DFT (r2SCAN) predicts that KLi2BN2 (space group I4/mmm) (remark: doubtful: two programs disagree under PBEsol) has a c-axis lattice thermal conductivity at 300 K of 3.933 W/m·K. DFT (r2SCAN) gives Cd1 Pb1 S1 Se1 (space group P3m1, no. 156) (remark: doubtful) a c-axis lattice thermal conductivity at 300 K of 1.967 W/m·K.